r2SCAN predicts that ZrCoZn₂ [Cmcm] has a states at the Fermi level per eV per atom of its element (Zr 4d) of 1.20, a states at the Fermi level per eV per atom of its element (Co 3d) of 0.84 and a states at the Fermi level per eV per atom of its element (Zn 3d) of 0.020.